Computed values

Within the study of adsorption in HSE06+D4 (starting from r²SCAN+rVV10's structures), Ag1 Hf1 In1 S4(011) surface [No. 74] (slab: large) is found to have an energy of adsorption of CO from the D4-corrected HSE06 hybrid functional of -1.23 eV.